Calculated properties

Formula & Space group & System & Theory & Remark & Result \\
\hline
silver(I) orthoborate & R$\bar{3}$c, no. 167 & v$_{O}$ center, in equilibrium with the phases into which the crystal would decompose & r2SCAN with HSE06 band edges & further charges may be stable & formation energy with the Fermi level at midgap 3.21 eV \\
C22H34CoN2O20Zn & P-1 & - & HSE06 & - & theoretical bandgap energy 4.28 eV \\
PdRu$_4$Sc$_5$ & P4/mmm, no. 123 & - & r²SCAN & - & product of resistivity and electron mean free path along the least favourable axis 12.7 ×10⁻¹⁶ Ω m² \\
RhNi$_3$Rb$_2$F$_{12}$ & R$\bar{3}$m, no. 166 & - & r2SCAN+U & - & V$_{zz}$(Rb) 0.42 ×10²¹ V/m²; asymmetry parameter η of the Rb EFG tensor 0.00; unsigned quadrupole coupling constant (QCC) of Rb 1.35 MHz; highest nuclear quadrupole resonance frequency of rubidium 0.673 MHz; V$_{zz}$(Ni) 2.91 ×10²¹ V/m²; asymmetry parameter η of the Ni EFG tensor 0.22 \\
MnP-type zirconium monotelluride & Pnma, no. 62 & - & MACE-MPA-0 (machine-learned potential) & - & formation energy per atom -0.90 eV atom⁻¹ \\
KC6HO4Cl2·2H2O & P21/c & (100) surface, ending in half a plane of H over O, from the bulk band edges & r2SCAN+rVV10 & - & E$_{vac}$ − E$_{VBM}$ 5.96 eV \\
FeCo2 & I4/mmm & - & r²SCAN & - & Fe magnetic moment 2.89 Bohr magnetons; Co magnetic moment 1.89 Bohr magnetons \\
IrRhNi$_3$ & P$\bar{1}$, no. 2 & - & r²SCAN & - & magnetic moment 0.74 Bohr magnetons per atom \\
Ga2O3 & Pbcn & interstitial H & HSE06 & - & (+/0) thermodynamic transition level above the valence band edge 4.28 eV; (+/0) thermodynamic transition level below the conduction band edge 0.01 eV \\
PdNi$_3$Si$_4$ & Pmm2, no. 25 & - & r²SCAN & - & elastic stiffness C11 220 GPa; elastic stiffness C12 174 GPa; elastic stiffness C13 128 GPa; elastic stiffness C22 184 GPa; elastic stiffness C23 129 GPa; elastic stiffness C33 396 GPa \\
Gd3ScO6 & R-3 & - & HSE06 & - & electronic dielectric constant 3.78; real part of the refractive index 1.95; refractive index anisotropy (Δn) 0.025; sub-bandgap reflectance 0.103; high-frequency polarizability α$_∞$ 16.9 Å³ per formula unit \\
C18H30F2O2P2 & P-1 & - & r2SCAN + spin-orbit coupling & - & valence-band spin splitting 0.00 meV; k-linear spin-splitting coefficient of the valence band 0.00 eV Å; energy separation of the spin-split conduction bands 0.00 meV; SOC-induced spin-splitting parameter α (conduction band) 0.00 eV Å \\
Ba3SrCa2S6 & C2/m & - & r2SCAN+rVV10 shifted to the HSE06 gap & - & n (E ∥ a, λ = 589 nm) 2.21; refractive index along the b axis at 589 nm 2.21; refractive index n for 589 nm light polarised normal to (001) 2.22 \\
Sb8Se3S9 & P-1 & holes & HSE06 & - & maximum S²σ/τ at 300 K 8.2 ×10¹⁰ W/(m K² s); maximum S²σ/τ at 600 K 18 ×10¹⁰ W/(m K² s); maximum S²σ/τ at 900 K 23 ×10¹⁰ W/(m K² s) \\
CoCrGe & P6$_3$/mmc, no. 194 & - & r²SCAN & - & unscreened Drude plasma energy 4.42 eV; minimum unscreened ħω_p over polarizations 4.15 eV; position of the lowest plasmon resonance 20.52 eV; α$_s$ (opaque sample) 46 %; luminous transmittance of a 10 nm thick film 29 %; spectral width of the hyperbolic regime 0.00 eV \\
SrIrCu & Imma & - & r²SCAN & - & ε$_2$ at 0.5 eV excluding the intraband (Drude) term 37; ε$_2$ at 0.75 eV excluding the intraband (Drude) term 29; ε$_2$ at 1 eV excluding the intraband (Drude) term 29; ε$_2$ at 1.25 eV excluding the intraband (Drude) term 23; ε$_2$ at 1.5 eV excluding the intraband (Drude) term 24; ε$_2$ at 2 eV excluding the intraband (Drude) term 20 \\
CdZr$_3$O & Cmcm, no. 63 & - & r²SCAN & - & G-modulus 70 GPa; Young modulus 178 GPa \\
(110) half-Heusler PtMnSb surface & - & - & r²SCAN & - & surface energy γ 1.12 J/m2 \\
NiOs2O6 & P42/mnm & - & r2SCAN+U & - & energy gain of noncollinear order over the lowest collinear state 1.6 meV per magnetic atom; frozen-geometry noncollinear (NCL) energy gain 2.1 meV per magnetic atom; noncoplanar stabilization energy relative to the most stable coplanar or collinear spin configuration 0.0 meV per magnetic atom; energy gain ΔE of the lowest spin order identified, collinear or noncollinear, vs. the candidate's own order 1.6 meV per magnetic atom; angle between the nearest non-collinear spins 97 °; net magnetic moment per magnetic atom with unconstrained spin directions 0.45 Bohr magnetons \\
tetragonal ZnGeAs$_2$(100) on tetragonal AlInAs$_2$(001) [zincblende (100)], coincidence cell 3 & - & - & r2SCAN+rVV10 with dielectric-dependent hybrid r2SCAN band edges & not checked against measurements & VBM of ZnGeAs$_2$ relative to AlInAs$_2$ 0.41 eV; CBM of ZnGeAs$_2$ relative to AlInAs$_2$ -0.20 eV \\
ordered Zr$_{0.25}$Ti$_{0.75}$S$_2$ & P1, no. 1 & - & PBEsol & - & mean atomic volume 17.9 Å³/atom \\
Rb2Pb2PaS6 & C2/m & - & r2SCAN+rVV10 & - & NN Pa–S separation 2.65 Å; NN Pb–S separation 2.87 Å; NN Rb–S separation 3.31 Å \\
VTl$_2$Br$_4$ & Pbam, no. 55 & - & r2SCAN+U+rVV10 shifted to the HSE06 gap & - & n (E ∥ a, λ = 589 nm) 2.29; refractive index along the b axis at 589 nm 2.22; real part of the refractive index for E ∥ c at 589 nm 2.23 \\
ScBiO$_4$ & Cmmm, no. 65 & - & HSE06 + spin-orbit coupling & - & thermopower S (undoped, a direction, 900 K) -840 μV K⁻¹; Seebeck tensor component S$_{bb}$ at 900 K without doping -690 μV K⁻¹; S$_c$ (undoped, 900 K) -822 μV K⁻¹ \\
In$_{0.375}$Al$_{0.375}$Ga$_{0.25}$As$_{0.8125}$P$_{0.1875}$/InP on a (001) InP substrate & - & - & HSE06 + spin-orbit coupling & - & CBM of InP relative to In$_{0.375}$Al$_{0.375}$Ga$_{0.25}$As$_{0.8125}$P$_{0.1875}$ -0.174 eV; VBM of In$_{0.375}$Al$_{0.375}$Ga$_{0.25}$As$_{0.8125}$P$_{0.1875}$ relative to InP 0.270 eV; theoretical energy gap of In$_{0.375}$Al$_{0.375}$Ga$_{0.25}$As$_{0.8125}$P$_{0.1875}$ 1.288 eV; theoretical energy gap of InP 1.384 eV \\
hexagonal AuSn(10$\bar{1}$0)/tetragonal Ti$_2$N(111) stack & - & - & r2SCAN+rVV10 & - & ideal work of separation 2.76 J/m2; shortest distance across the interface 2.69 Å; work function of AuSn minus that of Ti$_2$N 0.00 eV \\
Mo$_6$NbTa$_2$ & C2/m, no. 12 & - & PET-OMat-S (machine-learned potential) & - & formation energy per atom -0.10 eV atom⁻¹ \\
SnCu$_2$Tl$_2$S$_4$ & Ibam, no. 72 & - & HSE06 & - & formation energy per atom -0.41 eV atom⁻¹ \\
VMg$_4$N$_4$ & P$\bar{1}$, no. 2 & - & r2SCAN shifted to the HSE06 gap & - & theoretical onset energy in excess of the band gap E$_g$ 0.04 eV; direct-transition absorption onset at α = 10 × 10⁴ cm⁻¹ 0.54 eV; direct absorption coefficient at 589 nm 12 per μm; theoretical maximum power conversion efficiency of a 0.5 μm thick solar cell from direct absorption 11.3 % \\
U$_2$MnK$_2$Se$_6$ & C2/m, no. 12 & - & r2SCAN+rVV10 & - & N(E$_F$) 0.23 per eV per atom \\
GaN(0001)/WSi$_2$ interface & - & - & r²SCAN & - & interface energy per unit area 2.27 J/m2 \\
Pt$_4$Ce & I4/mmm, no. 139 & - & PBEsol & - & K$_0$ 192 GPa \\